DFT results

When ZrSe2S in P21/m is calculated with r2SCAN+rVV10, the vibrational contribution to the entropy at 50 K is 16.4 J/(mol K), the vibrational contribution to the entropy at 100 K is 46.4 J/(mol K), the vibrational contribution to the entropy at 200 K is 97.2 J/(mol K), the vibrational contribution to the entropy at 298 K is 132.8 J/(mol K), the vibrational contribution to the entropy at 600 K is 200.0 J/(mol K) and the vibrational contribution to the entropy at 1000 K is 250.4 J/(mol K).
When Zr2Mn5B4 in Fmmm is calculated with r2SCAN meta-GGA, the energy above the convex hull is 226 meV per atom, the cohesive energy is 5.11 eV/atom, the total DOS at the Fermi energy is 0.45 per eV per atom, the band value of the electronic specific heat coefficient is 11.7 mJ/(mol K²) and the calculated density is 6.56 g/cm^3.
We ran r2SCAN meta-GGA on C2NV6 in #164 and found that its energy above the convex hull is 5 meV per atom, its cohesive energy is 6.09 eV/atom, its total DOS at the Fermi energy is 0.44 per eV per atom, its band value of the electronic specific heat coefficient is 9.27 mJ/(mol K²) and its calculated density is 5.98 g/cm^3.
We ran r2SCAN meta-GGA on Al4Co5Ti in #123 and found that its energy above the convex hull is 51 meV per atom, its cohesive energy is 4.78 eV/atom, its total DOS at the Fermi energy is 0.25 per eV per atom, its band value of the electronic specific heat coefficient is 5.9 mJ/(mol K²) and its calculated density is 6.35 g/cm^3.
We ran r2SCAN meta-GGA on In2Y3Zn in #123 and found that its energy above the convex hull is 25 meV per atom, its cohesive energy is 3.66 eV/atom, its total DOS at the Fermi energy is 0.53 per eV per atom, its band value of the electronic specific heat coefficient is 7.50 mJ/(mol K²) and its calculated density is 6.18 g/cm^3.
When MoO2Si in #156 is calculated with PBEsol+DMFT, the Sommerfeld parameter γ is 3.240 mJ/(mol K²).
We ran PBEsol+DMFT at 600 K with a fixed double counting on CoIn5Tm in #123 (remark: 4f levels left out) and found that its magnetic-ion contribution to the states at the poorer edge of the DMFT gap (0 if there is no gap or a wide band sets it) is 0.00 % and its electronic heat capacity coefficient by DMFT is 6.79 mJ/(mol K²).
We ran PBEsol+DMFT on PtRh in #59 and found that its Sommerfeld parameter γ is 9.488 mJ/(mol K²).
When HgTe2Zn in #31 is calculated with r2SCAN+rVV10, the constant-volume heat capacity at 50 K is 51.6 J/(mol K), the constant-volume heat capacity at 100 K is 80.0 J/(mol K), the constant-volume heat capacity at 200 K is 94.0 J/(mol K), the constant-volume heat capacity at 298 K is 97.2 J/(mol K), the constant-volume heat capacity at 600 K is 99.2 J/(mol K) and the constant-volume heat capacity at 1000 K is 99.6 J/(mol K).
We ran r2SCAN meta-GGA on CoNbTi4 in #123 and found that its energy above the convex hull is 71 meV per atom, its cohesive energy is 5.05 eV/atom, its total DOS at the Fermi energy is 1.11 per eV per atom, its band value of the electronic specific heat coefficient is 15.72 mJ/(mol K²) and its calculated density is 5.92 g/cm^3.
We ran PBEsol+DMFT on Co3Ni3Zr2 in #47 and found that its Sommerfeld parameter γ is 51.856 mJ/(mol K²).
We ran DFT (PBEsol) on SiGeC2 in P-4m2 and found that its linear CTE α_avg (300 K) is 2.885 10⁻⁶/K, its Gruneisen gamma at 300 K is 0.782, its heat capacity at constant pressure (300 K) is 60.44 J/(mol K) and its S(298.15 K) is 45.76 J/(mol K).
When InPd3Sn2 in #11 is calculated with r2SCAN meta-GGA, the energy above the convex hull is 75 meV per atom, the cohesive energy is 3.99 eV/atom, the total DOS at the Fermi energy is 0.28 per eV per atom, the band value of the electronic specific heat coefficient is 3.96 mJ/(mol K²), the calculated density is 9.47 g/cm^3 and the spin-orbit-corrected formation energy per atom is -0.447 eV/atom.
When Cu6WSiS8 in P63mc is calculated with r2SCAN meta-GGA, the vibrational contribution to the entropy at 50 K is 50 J/(mol K), the vibrational contribution to the entropy at 100 K is 149 J/(mol K), the vibrational contribution to the entropy at 200 K is 330 J/(mol K), the vibrational contribution to the entropy at 298 K is 464 J/(mol K), the vibrational contribution to the entropy at 600 K is 725 J/(mol K) and the vibrational contribution to the entropy at 1000 K is 925 J/(mol K).
When Al2ZnZr2 in #12 is calculated with r2SCAN meta-GGA, the energy above the convex hull is 53 meV per atom, the cohesive energy is 4.49 eV/atom, the total DOS at the Fermi energy is 0.61 per eV per atom, the band value of the electronic specific heat coefficient is 7.20 mJ/(mol K²) and the calculated density is 5.41 g/cm^3.
When Ca3ScRhO6 in R-3c is calculated with r2SCAN meta-GGA, the constant-volume heat capacity at 50 K is 22 J/(mol K), the constant-volume heat capacity at 100 K is 87 J/(mol K), the constant-volume heat capacity at 200 K is 176 J/(mol K), the constant-volume heat capacity at 298 K is 219 J/(mol K), the constant-volume heat capacity at 600 K is 257 J/(mol K) and the constant-volume heat capacity at 1000 K is 268 J/(mol K).
When Cu2RhZn6 in #12 is calculated with r2SCAN meta-GGA, the energy above the convex hull is 78 meV per atom, the cohesive energy is 2.61 eV/atom, the total DOS at the Fermi energy is 0.26 per eV per atom, the band value of the electronic specific heat coefficient is 5.49 mJ/(mol K²) and the calculated density is 8.72 g/cm^3.
We ran PBEsol+DMFT on CoNi2Pd2 in #107 and found that its Sommerfeld parameter γ is 133.25 mJ/(mol K²).
We ran r2SCAN meta-GGA on AgCdCuSe4Si in #82 and found that its vibrational contribution to the entropy at 50 K is 57.6 J/(mol K), its vibrational contribution to the entropy at 100 K is 132.0 J/(mol K), its vibrational contribution to the entropy at 200 K is 240.8 J/(mol K), its vibrational contribution to the entropy at 298 K is 313.6 J/(mol K), its vibrational contribution to the entropy at 600 K is 448.0 J/(mol K) and its vibrational contribution to the entropy at 1000 K is 548.8 J/(mol K).
When HfPt6Zr in #194 is calculated with r2SCAN meta-GGA, the energy above the convex hull is 3 meV per atom, the cohesive energy is 6.90 eV/atom, the total DOS at the Fermi energy is 0.10 per eV per atom, the band value of the electronic specific heat coefficient is 1.92 mJ/(mol K²), the calculated density is 18.47 g/cm^3 and the spin-orbit-corrected formation energy per atom is -1.100 eV/atom.
We ran r2SCAN, harmonic on HfMoN in #129 and found that its r2SCAN phonon entropy Sph(298 K) is 70.2 J/(mol K), its highest q = 0 phonon frequency from the analytic part of the r2SCAN dynamical matrix is 580 cm⁻¹, its largest imaginary phonon frequency (r2SCAN, given as negative, 0 if none) is 0 cm⁻¹, its lowest zone-center optical phonon frequency from r2SCAN (imaginary modes shown as negative) is 121 cm⁻¹, its r²SCAN mean phonon frequency is 290 cm⁻¹ and its E_ZPE (r2SCAN) is 53.9 meV per atom.
We ran r2SCAN meta-GGA on Ir2NbV5 in #115 and found that its energy above the convex hull is 40 meV per atom, its cohesive energy is 6.02 eV/atom, its total DOS at the Fermi energy is 0.50 per eV per atom, its band value of the electronic specific heat coefficient is 9.44 mJ/(mol K²), its calculated density is 10.78 g/cm^3 and its spin-orbit-corrected formation energy per atom is -0.520 eV/atom.
We ran r2SCAN meta-GGA on Ge3Pd4SiSr2 in #115 and found that its energy above the convex hull is 33 meV per atom, its cohesive energy is 4.34 eV/atom, its total DOS at the Fermi energy is 0.44 per eV per atom, its band value of the electronic specific heat coefficient is 10.4 mJ/(mol K²) and its calculated density is 7.22 g/cm^3.
When CoHf4Si in #97 is calculated with r2SCAN meta-GGA, the energy above the convex hull is 82 meV per atom, the cohesive energy is 6.26 eV/atom, the total DOS at the Fermi energy is 0.65 per eV per atom, the band value of the electronic specific heat coefficient is 9.18 mJ/(mol K²), the calculated density is 12.12 g/cm^3 and the spin-orbit-corrected formation energy per atom is -0.456 eV/atom.